Cd2SbAsS4Br2 (Cm) by vdW-DF (remark: doubtful: the cell and its end members may not have kept one structure) => CdAsS2Br–CdSbS2Br mixing energy (C2/m endmembers as reference) 2.495 meV per atom